r²SCAN run on Ba₂MgAg₃Al₄ (space group P4̄m2) finished: plasma frequency = 4.15 eV, rms Fermi velocity = 5.10 ×10⁵ m/s, resistivity times mean free path = 15.3 ×10⁻¹⁶ Ω m², lowest plasma frequency = 3.33 eV, highest plasma frequency = 4.51 eV, resistivity times mean free path along best axis = 12.3 ×10⁻¹⁶ Ω m²
r²SCAN run on Hf₂SiAs₃ (space group P4̄m2) finished: plasma frequency = 3.87 eV, rms Fermi velocity = 6.18 ×10⁵ m/s, resistivity times mean free path = 22.5 ×10⁻¹⁶ Ω m², lowest plasma frequency = 1.95 eV, highest plasma frequency = 4.54 eV, resistivity times mean free path along best axis = 16.9 ×10⁻¹⁶ Ω m²
r²SCAN run on TaVMn₂ (space group P4/mmm) finished: plasma frequency = 4.20 eV, rms Fermi velocity = 5.89 ×10⁵ m/s, resistivity times mean free path = 17.3 ×10⁻¹⁶ Ω m², lowest plasma frequency = 4.10 eV, highest plasma frequency = 4.25 eV, resistivity times mean free path along best axis = 17.2 ×10⁻¹⁶ Ω m²
r²SCAN run on Mg₂NiAu (space group P4/mmm) finished: plasma frequency = 6.87 eV, rms Fermi velocity = 8.24 ×10⁵ m/s, resistivity times mean free path = 8.82 ×10⁻¹⁶ Ω m², lowest plasma frequency = 6.80 eV, highest plasma frequency = 6.91 eV, resistivity times mean free path along best axis = 8.47 ×10⁻¹⁶ Ω m²
r²SCAN run on LaCoC (space group P2₁/c) finished: plasma frequency = 0.76 eV, rms Fermi velocity = 1.50 ×10⁵ m/s, resistivity times mean free path = 143 ×10⁻¹⁶ Ω m², lowest plasma frequency = 0.48 eV, highest plasma frequency = 0.89 eV, resistivity times mean free path along best axis = 114 ×10⁻¹⁶ Ω m²
r²SCAN run on LaIrSn2 (space group Cmcm) finished: plasma frequency = 3.64 eV, rms Fermi velocity = 6.28 ×10⁵ m/s, resistivity times mean free path = 23.8 ×10⁻¹⁶ Ω m², lowest plasma frequency = 3.48 eV, highest plasma frequency = 3.84 eV, resistivity times mean free path along best axis = 21.7 ×10⁻¹⁶ Ω m²
r²SCAN run on YScRuRh (space group F-43m) finished: plasma frequency = 5.90 eV, rms Fermi velocity = 7.32 ×10⁵ m/s, resistivity times mean free path = 10.6 ×10⁻¹⁶ Ω m²
r²SCAN run on ZrCoNi₂ (space group P4/mmm) finished: plasma frequency = 3.62 eV, rms Fermi velocity = 3.32 ×10⁵ m/s, resistivity times mean free path = 18.0 ×10⁻¹⁶ Ω m², lowest plasma frequency = 3.49 eV, highest plasma frequency = 3.86 eV, resistivity times mean free path along best axis = 13.2 ×10⁻¹⁶ Ω m²
r²SCAN run on BiRhGeO₆ (space group P3̄1c) finished: plasma frequency = 0.33 eV, rms Fermi velocity = 0.71 ×10⁵ m/s, resistivity times mean free path = 351 ×10⁻¹⁶ Ω m², lowest plasma frequency = 0.17 eV, highest plasma frequency = 0.38 eV, resistivity times mean free path along best axis = 258 ×10⁻¹⁶ Ω m²
r²SCAN run on Sc2NbGe2 (space group P4/mbm) finished: plasma frequency = 2.13 eV, rms Fermi velocity = 3.09 ×10⁵ m/s, resistivity times mean free path = 35.0 ×10⁻¹⁶ Ω m², lowest plasma frequency = 1.11 eV, highest plasma frequency = 2.49 eV, resistivity times mean free path along best axis = 26.2 ×10⁻¹⁶ Ω m²
r²SCAN run on Y₃Cu₂In₄ (space group C2/m) finished: plasma frequency = 3.42 eV, rms Fermi velocity = 4.62 ×10⁵ m/s, resistivity times mean free path = 20.6 ×10⁻¹⁶ Ω m², lowest plasma frequency = 3.14 eV, highest plasma frequency = 3.87 eV, resistivity times mean free path along best axis = 15.9 ×10⁻¹⁶ Ω m²
r²SCAN run on FePd₄Ag (space group Pmmm) finished: plasma frequency = 5.36 eV, rms Fermi velocity = 5.77 ×10⁵ m/s, resistivity times mean free path = 11.7 ×10⁻¹⁶ Ω m², lowest plasma frequency = 4.66 eV, highest plasma frequency = 6.38 eV, resistivity times mean free path along best axis = 7.62 ×10⁻¹⁶ Ω m²
r²SCAN run on MnNiSb6 (space group C2/m) finished: plasma frequency = 2.99 eV, rms Fermi velocity = 4.45 ×10⁵ m/s, resistivity times mean free path = 26.3 ×10⁻¹⁶ Ω m², lowest plasma frequency = 2.92 eV, highest plasma frequency = 3.10 eV, resistivity times mean free path along best axis = 24.9 ×10⁻¹⁶ Ω m²
r²SCAN run on discandium carbide (space group Cmcm) finished: plasma frequency = 1.93 eV, rms Fermi velocity = 2.24 ×10⁵ m/s, resistivity times mean free path = 31.5 ×10⁻¹⁶ Ω m², lowest plasma frequency = 1.33 eV, highest plasma frequency = 2.26 eV, resistivity times mean free path along best axis = 23.2 ×10⁻¹⁶ Ω m²
r²SCAN run on ThNi₄Cd (space group F4̄3m) finished: plasma frequency = 1.94 eV, rms Fermi velocity = 2.32 ×10⁵ m/s, resistivity times mean free path = 31.7 ×10⁻¹⁶ Ω m²
r²SCAN run on La₂Mg₄NiAu (space group Amm2) finished: plasma frequency = 3.08 eV, rms Fermi velocity = 4.13 ×10⁵ m/s, resistivity times mean free path = 22.9 ×10⁻¹⁶ Ω m², lowest plasma frequency = 2.54 eV, highest plasma frequency = 3.77 eV, resistivity times mean free path along best axis = 16.1 ×10⁻¹⁶ Ω m²